The (110) facet of columbite calcium metaniobate (outermost layer O, subsurface O and Nb, from the bulk band edges) was studied in HSE06, where its E_vac − E_VBM equals 8.55 eV.
Within r2SCAN+rVV10, the (110) facet of SrCa3Ge2 (Pmc2_1) (12.8 Å thin film) is found to have an E_vac − E_VBM of 2.51 eV.
Within r²SCAN, the (10-1) facet of Ca2LuRuO6 (P2_1/c) (outermost layer O, subsurface O, O and Ca, from the bulk band edges) is found to have an E_vac − E_VBM of 5.35 eV.
The (010) surface of Ag2GeTe3 (Cc) (ending in Te over GeTe, from the bulk band edges) was studied in HSE06, where its E_vac − E_VBM equals 5.27 eV.
The (11-1) surface of Zn3Mn3O8 (C2/m) (ending in Mn2O4 over Zn, from the bulk band edges) was studied in HSE06, where its E_vac − E_VBM equals 6.98 eV.
Within r²SCAN, the (010) facet of Ca2ScTaO6 (P2_1/m) (outermost layer 2 O, subsurface ScTa, from the bulk band edges) is found to have an E_vac − E_VBM of 6.35 eV.
Within r²SCAN, the (01-15) facet of Na2BaW2O8 (R-3) is found to have an E_vac − E_VBM of 7.69 eV.
Within PBEsol, the (100) facet of Rb2KTcO4 (I-4) (6.3 Å thin film) is found to have an E_vac − E_VBM of 2.55 eV.
Within r²SCAN, the (110) facet of Mg3Sn2O7 (Cmc2_1) (outermost layer O, subsurface Sn, from the bulk band edges) is found to have an E_vac − E_VBM of 7.39 eV.
The (110) facet of spinel magnesium indium sulfide (outermost layer a half-occupied layer of S, subsurface a half-occupied layer of In, a half-occupied layer of S and MgInS2, from the bulk band edges) was studied in HSE06, where its E_vac − E_VBM equals 7.23 eV.
The (100) facet of LuHOSe (P2_1/m) (5.1 Å thin film) was studied in optPBE-vdW, where its E_vac − E_VBM equals 5.53 eV.
Within r²SCAN, the (001) facet of Ca5Ge3O11 (P-1) (outermost layer 2 O, subsurface Ca, a half-occupied layer of Ca and Ge, from the bulk band edges) is found to have an E_vac − E_VBM of 5.43 eV.
Within r²SCAN, the (010) surface of ZnAlAsS (Pmn21) is found to have an E_vac − E_VBM of 5.28 eV.
The (311) facet of cubic spinel cadmium chromite was studied in r²SCAN, where its E_vac − E_VBM equals 4.22 eV.
Within r²SCAN, the (001) facet of double perovskite NaPr2IrO6 (outermost layer 2 O, subsurface NaIr, from the bulk band edges) (remark: 4f levels left out) is found to have an E_vac − E_VBM of 5.03 eV.
The (100) facet of Fe5O8 (C2/m) (outermost layer Fe, subsurface 2 O, from the bulk band edges) was studied in r²SCAN, where its E_vac − E_VBM equals 4.91 eV.